Computed values

Calculations on BaGa (R-3m) with phonons alone in PBEsol, at 300 K yield an electron MFP at 300 K of 8.6 nm.